Q: What does DFT (r2SCAN) give for SnSi<sub>2</sub> (space group I-4m2) (at 6 GPa)?
A: The frequency of the lowest Γ-point optical mode (negative values denote imaginary frequencies) is 62.36 cm^-1, the directionally averaged lattice thermal conductivity κ<sub>L</sub> at room temperature is 47.51 W/m-K, the 300 K lattice thermal conductivity (LTC) transverse to the c axis is 53.22 W/m-K and the orientation-averaged phonon thermal conductivity at room temperature for isotopically pure material is 52.90 W/m-K.

Q: What does r2SCAN+U give for Sr<sub>2</sub>Mn(BO<sub>3</sub>)<sub>2</sub> (space group C2/m) (at 300 K)?
A: The median phonon MFP for thermal transport is 13 nm, the median group velocity of heat-carrying phonons is 2.9 km/s and the median relaxation time τ of the heat carriers is 3.9 ps.